First-principles data

r2SCAN+rVV10 predicts that CaZnBr4 in Cmcm has an energy above the hull (EAH) of 33 meV/atom, a cohesive energy of 3.26 eV/atom and a density of 3.87 g/cm3.
r²SCAN gives CsPuO2 in R-3m a net spin moment of 1.25 μB per atom.